Simulation summary

| crystal | space group | method | CIELAB lightness L* | color coordinate a* | b* coordinate in CIELAB colour space | CIE 1976 a,b chroma |
|---|---|---|---|---|---|---|
| triclinic Cu₈ZnAl₂ | P1̄, No. 2 | DFT (r2SCAN) | 83 | 23 | 12 | 26 |
| monoclinic Ba₂AgGe | P2₁/m, No. 11 | DFT (r2SCAN) | 70 | -2 | 0.00 | 2 |
| tetragonal CaPd₄Zn₈ | I4/mmm, No. 139 | DFT (r2SCAN) | 85 | 0.00 | 9 | 9 |
| tetragonal BaGa₄ | I4/mmm, No. 139 | DFT (r2SCAN) | 81 | 1 | -3 | 4 |
| rhombohedral Li₂Pt₃Sb₂ | R3m, No. 160 | DFT (r2SCAN) | 77 | 9 | 13 | 16 |
| tetragonal ZrCuGa₅ | P4/mmm, No. 123 | DFT (r2SCAN) | 84 | 1 | 2 | 3 |
| hexagonal Sc₆FeIn₂ | P6̄2m, No. 189 | DFT (r2SCAN) | 71 | 3 | -2 | 4 |
| Ca3Zn2Sn4 | C2/m | DFT (r2SCAN) | 79 | 0.00 | -3 | 3 |
| SrMgSi2 | Pnma | DFT (r2SCAN) | 71 | 1 | -4 | 4 |
| monoclinic La₄PtTe₂S | P2/m, No. 10 | r2SCAN+rVV10 | 51 | 9 | -13 | 16 |
| hexagonal Y₃RhIn₃Sn₂ | P6̄2m, No. 189 | DFT (r2SCAN) | 77 | -4 | 1 | 4 |
| Ba2AgAl | R3m | r2SCAN+rVV10 | 82 | -3 | 12 | 12 |
| orthorhombic CaYPtZn | Amm2, No. 38 | DFT (r2SCAN) | 82 | 4 | 10 | 10 |
| MgZr2Nb | P4/mmm | DFT (r2SCAN) | 78 | -5 | 0.00 | 5 |
| monoclinic Ge₃Te₄ | C2/m, No. 12 | r2SCAN+rVV10 | 78 | 0.00 | -6 | 6 |
| tetragonal LaSc₂Al₃ | P4/mmm, No. 123 | DFT (r2SCAN) | 82 | -1 | 1 | 2 |
| IrPd5Zn6 | Cmmm | DFT (r2SCAN) | 78 | 0.00 | 3 | 3 |
| orthorhombic Sc₂Ru₂Ga | Immm, No. 71 | DFT (r2SCAN) | 78 | 0.00 | 0.00 | 1 |
| tetragonal MgPdPt₁₄ | P4/mmm, No. 123 | DFT (r2SCAN) | 90 | 0.00 | 6 | 6 |
| YGeS | I4/mmm | DFT (r2SCAN) | 74 | 7 | 18 | 19 |
| monoclinic Sr₂Pd₆InGe | C2/m, No. 12 | DFT (r2SCAN) | 77 | 0.00 | -4 | 4 |
| monoclinic PdPtZn | Pm, No. 6 | DFT (r2SCAN) | 83 | 1 | 5 | 5 |
| Ni2Nb9S6 | P-62m | DFT (r2SCAN) | 76 | -1 | 4 | 4 |
| LaYZn2Ge2 | P63/mmc | DFT (r2SCAN) | 76 | 4 | 7 | 8 |
| tetragonal Ti₅RuRh₄ | P4/mmm, No. 123 | DFT (r2SCAN) | 73 | 1 | -4 | 4 |
| hexagonal Ca₂RhGa₃ | P6₃/mmc, No. 194 | DFT (r2SCAN) | 79 | 0.00 | 0.00 | 0.00 |
| tetragonal SrAg₂Ga₂ | P4/nmm, No. 129 | DFT (r2SCAN) | 89 | -2 | 5 | 6 |
| Y2CuSb4 | P-4m2 | r2SCAN+rVV10 | 72 | 3 | 2 | 3 |
| Sc3Mo2Si3 | P63/mcm | DFT (r2SCAN) | 78 | 0.00 | 4 | 4 |
| tetragonal Ni₃Cu | I4/mmm, No. 139 | DFT (r2SCAN) | 85 | 2 | 3 | 4 |
| tetragonal SrCuTe₂Se₄ | I4̄2m, No. 121 | r2SCAN+rVV10 | 68 | 1 | 5 | 5 |
| tetragonal Ni₃Al₂ | P4/mmm, No. 123 | DFT (r2SCAN) | 75 | 3 | 5 | 6 |